DFT results

BaCa$_3$O$_4$ in Cmmm by r2SCAN+rVV10 -> conventional cell volume 248.1 Å³, number of formula units Z 2